Calculated properties

With r2SCAN+rVV10, we obtain for LuInF6 [R-3] a conventional cell volume (hexagonal axes, Z = 3) of 358.1 Å³. Calculations on hexagonal LiBa₂Ca₃ [P6₃/mmc] with r²SCAN yield a conventional cell volume of 588.0 Å³ and a number of formula units Z of 2. With DFT-LDA, we obtain for Ba4As2O [I4mm] a conventional cell volume of 435.8 Å³ and a number of atoms in the cell of 14. Calculations on rhombohedral LiAlSnPbO₆ [R3] with MACE-MPA-0 (machine-learned potential) yield a conventional cell volume (hexagonal axes) of 349.9 Å³, a number of formula units Z of 3 and a volume per atom of 11.66 Å³. Calculations on trigonal AlSiCN [P3m1] with r²SCAN yield a conventional cell volume of 41.56 Å³ and a number of atoms in the cell of 4. Calculations on As2O3 [C2] with PET-MAD-S 1.6+D3(BJ) (machine-learned potential) yield a conventional cell volume (10 atoms) of 167.3 Å³. Calculations on InSnBi [P3m1] with GGA-PBEsol yield a conventional cell volume (3 atoms) of 83.27 Å³ and a volume per atom of 27.76 Å³. With PET-OMat-S (machine-learned potential), we obtain for tetragonal Ag₂HgGeTe₄ [I4̄2m] a conventional cell volume (Z = 2) of 533.0 Å³. With MS-PBEl, we obtain for tetragonal BaRu₂Sb₂ [I4/mmm] a conventional cell volume of 241.3 Å³ and a number of atoms in the cell of 10. With r2SCAN+rVV10, we obtain for alphaII-VO(PO₄) a conventional cell volume of 153.0 Å³ and a number of formula units Z of 2. Calculations on monoclinic Cs₂BaGe₂Te₄ [C2/m] with HSE yield a conventional cell volume (Z = 2) of 729.8 Å³. With r2SCAN+rVV10, we obtain for orthorhombic HgBiAs [Cmcm] a conventional cell volume of 317.0 Å³, a number of formula units Z of 4 and a volume per atom of 26.42 Å³. With MACE-MPA-0 (machine-learned potential), we obtain for tetragonal TaNb₄VN₆ [P4/mmm] a conventional cell volume (Z = 1) of 128.9 Å³. Calculations on O3-NaCrO₂ [R3̄m] with r²SCAN (remark: not the ground state) yield a conventional cell volume (hexagonal axes) of 122.0 Å³, a number of formula units Z of 3 and a volume per atom of 10.17 Å³. Calculations on orthorhombic GeSe₂ [Ibam] with r2SCAN+rVV10 yield a conventional cell volume of 349.2 Å³ and a number of atoms in the cell of 12. With r2SCAN+D3(BJ)+SOC, we obtain for orthorhombic InAlP₂ [Pmn2₁] a conventional cell volume of 181.2 Å³ and a number of formula units Z of 2. Calculations on Al2Cu2S2TeSe [Cm] with MACE-MPA-0 (machine-learned potential) yield a conventional cell volume of 331.1 Å³ and a number of formula units Z of 2. With r²SCAN, we obtain for hexagonal Hf₂SnB [P6₃/mmc] a conventional cell volume (8 atoms) of 149.0 Å³ and a volume per atom of 18.63 Å³. With GGA-PBEsol, we obtain for orthorhombic Ba₂Sr₂ZnCd [Amm2] a conventional cell volume of 472.9 Å³ and a number of formula units Z of 2. Calculations on Ga5P3As2 [R3m] with GGA-PBE yield a conventional cell volume (hexagonal axes) of 658.8 Å³ and a number of atoms in the cell of 30. Calculations on BaCaZr2O6 [P4/mmm] with GGA-PBEsol yield a conventional cell volume (10 atoms) of 141.8 Å³. With HISS, we obtain for Cu3PTe4 [P-43m] a conventional cell volume (8 atoms) of 204.7 Å³ and a volume per atom of 25.58 Å³. With vdW-DF-C09, we obtain for rhombohedral SnSSe [R3m] a conventional cell volume (hexagonal axes) of 205.2 Å³ and a number of atoms in the cell of 9. With r²SCAN, we obtain for orthorhombic Cs₂Rh₄SiAs₃ [Amm2] a conventional cell volume (Z = 2) of 482.6 Å³.